First-principles data

TiCrP in Pnma / r2SCAN / resistivity times mean free path along worst axis 58.7 ×10⁻¹⁶ Ω m²
Ge(SeO3)2 (0 1 1) surface in P21/c, O termination above Se and O / r2SCAN / surface energy 0.6 J/m2
amorphous Te-As (44 at.% As, balance Te) / r²SCAN+rVV10 (remark: a learned potential made the glass) / density 5.412 g/cm³ / Young's modulus 19.683 GPa / mean coordination 2.497 / mean bond length 2.649 Å / formation energy 0.118 eV/atom
I-42d CuGaSe2(110)/Fd-3m Ge(110) heterostructure / r²SCAN+rVV10 with HSE06 band edges / valence offset (film less substrate) -0.874 eV / conduction offset (film less substrate) -0.181 eV; vs observed: the interface of Ge with CuGaSe2: valence band offset 0.62 eV (Ge's edge is the higher, amorphous Ge on fractured CuGaSe2, photoemission)
RbCl5 in Cm / r²SCAN+SOC / valence spin splitting 0.00 meV / conduction spin splitting 1 meV
TaS3 in C2/m / r²SCAN+rVV10 / unscreened plasma energy of free electrons 2.04 eV / least unscreened plasma energy over polarisations 0.35 eV / lowest plasmon 0.99 eV / interband onset 0.60 eV / width of clear window above plasmon 0.08 eV / sunlight absorbed by an opaque piece 69 %
LaTa2N4 in Cmcm / r2SCAN / bulk modulus 251 GPa
Fm-3m Pt(110) on F-43m InSb(110) / r²SCAN+rVV10 with HSE06 band edges (remark: this method failed a lab check: a barrier's change between two metals on one substrate) / electron barrier -0.15 eV / hole barrier 0.24 eV
Ag2Cr2SnS6 in C2/m / r2SCAN / elastic constant (C46) 2.5 GPa
P42/mnm TiO2(110) on R-3c TeO3(12-32) / r²SCAN+rVV10 / work of separation 0.460 J/m² / shortest distance across 1.86 Å / interface dipole -1.75 eV
CsO (1 1 0) surface in Cmce, film thickness 13.3 Å / LDA / calculated smallest direct gap 0.693 eV
RbTlCdBr6 in P312 / r²SCAN+rVV10 / mean Bader basin volume (Rb) 29.7 Å³ / mean Bader basin volume (Tl) 19.6 Å³ / mean Bader basin volume (Cd) 17.0 Å³ / mean Bader basin volume (Br) 40.6 Å³
P-4m2 AlGaAs2(112) [zincblende (110)]/I4/m CsAgO(110) interface / r²SCAN+rVV10 / work of separation 0.30 J/m² / shortest distance across 3.01 Å / interface dipole 1.54 eV
CaAu3 in P63/mmc / r2SCAN / interband ε2 (0.5 eV) 109 / interband ε2 (0.75 eV) 62 / interband ε2 (1 eV) 29 / interband ε2 (1.25 eV) 19 / interband ε2 (1.5 eV) 13 / interband ε2 (2 eV) 8.7
Pd12Sn3As in P4/mmm / r2SCAN / field gradient Vzz (As) 1.16 ×10²¹ V/m² / field gradient's asymmetry (As) 0.00 / quadrupole coupling size (As) 8.74 MHz / highest NQR line (As) 4.37 MHz
In2FeCo9N3 in P-3m1 / PBEsol+DMFT / largest lasting moment of a d shell in the paramagnet 2.933 μB / largest instantaneous moment of a d shell 3.046 μB
TiFe4Co4 in I4/mmm, (211) surface / r2SCAN / surface energy 2.7 J/m2
Sr2GaGeN in P21/m / r2SCAN / bulk modulus 53 GPa
BaCaNI in R-3m / diffusion Monte Carlo on cohesion (with LDA's fixed nodes) / cohesive energy by diffusion Monte Carlo 3.79 eV per atom
K2ThI4Br2 in C2/m / r²SCAN+rVV10 / nearest neighbours (Th–Br) 2.82 Å / nearest neighbours (Th–I) 3.07 Å / nearest neighbours (K–Br) 3.28 Å
CsPb2F7 in Cmmm / r2SCAN / daylight through a 10 nm film 99 % / width of hyperbolic range 0.55 eV / mean interband ε2 from 800 to 2500 nm 2.0
orthorhombic PdSi, uniaxially strained by +1.5% along [010] / PBEsol / density of states within about 0.2 eV of the Fermi level 0.228 states/eV per atom / energy relative to the unstrained cell 0.913 meV/atom / uniaxial stress, positive in tension 1.429 GPa
Ba2Sc2(B2O5)(BO3)2 in C2/c, Ba-on-Sc antisite, 4a site at (0, 0, 0) / DD-RSH-CAM (remark: further charges may be stable) / transition level above valence band (0/-1) 1.93 eV / transition level below conduction band (0/-1) 5.72 eV
MgAg5Au4 in P-1 / r2SCAN / states at the Fermi level per eV per atom of its element (Ag 4d) 0.040 / states at the Fermi level per eV per atom of its element (Au 5d) 0.074
C10H22Cl4Cu2N2 in P21/c / r²SCAN+rVV10 shifted to the HSE06 gap / onset of direct absorption at 1 per μm 4.65 eV / calculated onset above band gap 0.13 eV / onset of direct absorption at 10 per μm 5.72 eV / direct absorption at 589 nm 0.00 per μm / efficiency of an ideal solar cell 0.5 μm thick by direct absorption 0.0 %
LaIn2Ge2 in P-3m1 / HSE06 / lowest optical phonon at the zone centre (negative if imaginary) 70.82 cm⁻¹
tetragonal BiOI in P4/nmm / vdW-DF3-opt2 / formation energy -1.1 eV/atom
Cs4Rb3NaBr8 in R-3m / r²SCAN+rVV10 / energy above hull 48 meV/atom / cohesive energy 3.11 eV/atom / density 3.62 g/cm³
GaBO3 in P21 / DD-RSH-CAM with spin-orbit coupling / calculated band gap 8.3 eV
Ca2CO4 in Pnma / evGW0@PBEsol / calculated band gap 6.3 eV
K2NaP in P63/mmc / BLYP+D3(BJ) / lowest optical phonon at the zone centre (negative if imaginary) 74.56 cm⁻¹
Fdd2 PdF4(110)/R-3m AgScO2(0001) heterostructure / r²SCAN+rVV10 with HSE06 band edges / valence offset (film less substrate) -1.71 eV / conduction offset (film less substrate) -2.27 eV